DFT results

DFT (r2SCAN) run on YCuIn in Pmma finished: formation energy per atom = -0.47 eV atom⁻¹